{"formula": "Ca₃SbP", "sg": "No. 221", "xc": "r2SCAN+rVV10", "volume [Å³ per atom]": 30.7}